DFT results

When orthorhombic rubidium strontium ruthenium oxide (RbSr2RuO5) in Immm is calculated with r2SCAN, the energy above the convex hull is 0.0 meV/atom, the E_coh is 4.94 eV/atom and the density is 5.30 g/cm³.

We ran r2SCAN on orthorhombic Sc-Co-Al compound Sc2Co3Al9 in Cmcm and found that its optical absorption per unit volume of a small spherical particle in water between 400 and 700 nm is 10 μm²/μm³ and its optical absorption per unit volume of a small spherical particle in water between 700 and 1350 nm is 3.9 μm²/μm³.

We ran PBEsol on rhombohedral cobalt nickel vanadium sulfide (Co4NiVS8) in R3m and found that its net magnetization is 0.07 Bohr magnetons per atom.

We ran r2SCAN+rVV10 on rock-salt YbSe in Fm-3m and found that its imaginary part of the interband dielectric function at 0.5 eV is 27, its imaginary part of the interband dielectric function at 0.75 eV is 15, its imaginary part of the interband dielectric function at 1 eV is 9.4, its imaginary part of the interband dielectric function at 1.25 eV is 6.7, its imaginary part of the interband dielectric function at 1.5 eV is 5.4 and its imaginary part of the interband dielectric function at 2 eV is 3.7.

When full-Heusler Pd2MnGe is calculated with r2SCAN, the shear modulus G is 23.1 GPa, the Young's modulus E is 65.9 GPa, the Poisson's coefficient ν is 0.43, the density is 9.55 g/cm³, the inverse volume compressibility is 148 GPa and the elastic anisotropy (universal index) is 9.8.

We ran PBEsol on orthorhombic titanium germanide (Ti5Ge4) in Pnma and found that its transition temperature Tc calculated with μ* set to 0.10 is 0.00 K and its transition temperature Tc calculated with μ* set to 0.16 is 0.00 K.

We ran HSE06+D3(BJ) on a nanosheet of monoclinic hafnium zirconium vanadium sulfide (HfZrVS6) in Cm (1L) and found that its surface ionization potential is 6.68 eV.

We ran r2SCAN+rVV10 on single-layer α-In2Se3 (tetrahedral In down) in contact with Sb(0001) and found that its Wad (unrelaxed) is 0.225 J/m^2, its interlayer spacing at the contact is 3.53 angstrom, its work function Φ of the contact is 4.02 eV and its vacuum level change (sheet-covered minus bare surface) is 1.51 eV.

When Zn on Ga's site next to a vacancy of In in CuAu-I ordered InGaAs2 in P-4m2 (an ordered alloy) is calculated with HSE06 (remark: Zn_Ga–v_In(0) can rearrange into a lower defect; the host may rearrange around Zn_Ga–v_In(0); the host may rearrange around Zn_Ga–v_In(-2); at or just beyond a band edge in HSE06), the transition level ε(0/−2) measured from the VBM is 0.63 eV and the transition level ε(0/−2) measured down from the CBM is 0.00 eV.

When monoclinic As2P in Cm is calculated with r2SCAN+rVV10 and r2SCAN (remark: signs depend on the cell's orientation), the e31 coefficient is 0.05 C m⁻², the e32 coefficient is -0.17 C m⁻², the e33 coefficient is 0.09 C m⁻² and the e35 coefficient is -0.02 C m⁻².

When Mg6NiMnO8 in P4/mmm is calculated with r2SCAN+U, the Mg–O nearest-neighbor distance is 2.05 angstrom, the Mn–O nearest-neighbor distance is 2.12 angstrom and the Ni–O nearest-neighbor distance is 2.12 angstrom.

We ran r2SCAN on the (010) orthorhombic CuHgSI surface in Pna2_1 (8.3-Å-thick slab) (remark: doubtful: the cell's symmetry or starting geometry may have kept it from a lower structure) and found that its surface energy γ is 0.26 J/m^2.